Laboratory data

Q: What Sommerfeld coefficient has been measured for Rb (Im-3m, bcc)?
A: 2.5 mJ/(mol K²).

Q: What Sommerfeld coefficient has been measured for Tc?
A: 4.3 mJ/(mol K²).

Q: What Sommerfeld coefficient has been measured for Sn (I41/amd, white, normal state)?
A: 1.67 mJ/(mol K²).

Task: give the experimental result for NbC0.5 (rhombic).
Answer: Sommerfeld coefficient 0.839 mJ/(mol K²)